{"formula": "FrO3Sb(0001) surface", "sg": "R-3", "xc": "DD-RSH-CAM, with the vacuum from r²SCAN+rVV10", "surface ionisation energy by DD-RSH-CAM [eV]": 6.02, "surface electron affinity by DD-RSH-CAM [eV]": -0.41}